Calculated properties

At the DFT-LDA level, RhPt (P4/mmm) shows a DOS near E_F (about ±0.4 eV) of 1.555 states/eV per atom. According to GGA-PBEsol, rock-salt niobium monocarbide (remark: doubtful) has a DOS near E_F (about ±0.4 eV) of 0.357 states/eV per atom. According to r²SCAN, a Zr_Ta center in TaSiAs (P4/nmm) (12.5% Zr-doped) has a DOS near E_F (about ±0.4 eV) of 0.234 states/eV per atom. According to GGA-PBE, ScTaRu2 (Fm-3m) has a DOS near E_F (about ±0.4 eV) of 0.245 states/eV per atom. At the GGA-PBEsol level, Y3AgIr2 (P-3m1) shows a DOS near E_F (about ±0.4 eV) of 0.461 states/eV per atom, a Hill shear modulus of 45.10 GPa, a Young's modulus (Voigt–Reuss–Hill average) of 120.2 GPa, a max. Γ phonon freq. (computed cell) of 192.9 1/cm, an YIr–YAg mixing energy (Pm-3m endmembers as reference) of -46.32 meV per atom and a polycrystalline Poisson's ratio ν (Hill average) of 0.333. According to GGA-PBEsol, Ta2VB6 (R-3m) has a DOS near E_F (about ±0.4 eV) of 0.390 states/eV per atom, a Hill shear modulus of 221.8 GPa, a Young's modulus (Voigt–Reuss–Hill average) of 537.3 GPa, a max. Γ phonon freq. (computed cell) of 879.3 1/cm, a TaB2–VB2 mixing energy (P6/mmm endmembers as reference) of 14.52 meV per atom and a polycrystalline Poisson's ratio ν (Hill average) of 0.211. According to GGA-PBE, RuP2 (ruthenium diphosphide) (Immm) has a DOS near E_F (about ±0.4 eV) of 0.321 states/eV per atom. At the r²SCAN level, Hf3TaNb2N6 (P3m1) shows a DOS near E_F (about ±0.4 eV) of 0.286 states/eV per atom.